Calculated properties

According to r2SCAN, YZnSi [P-6m2, no. 187] (remark: metallic, and in good metals electrons carry most of the heat) has a K/μ of 1.28, a longitudinal sound velocity of 6.04 km/s, a sound velocity vT (shear mode) of 3.74 km/s, an average sound velocity of 4.12 km/s, a θ_Debye of 455 K and a κL,min of 1.0 W/m·K.
According to r2SCAN, CaAl2Se2S2 [Cccm] has a K/μ of 1.84, a longitudinal sound velocity of 4.72 km/s, a sound velocity vT (shear mode) of 2.65 km/s, an average sound velocity of 2.95 km/s, a θ_Debye of 306 K and a κL,min of 0.68 W/m·K.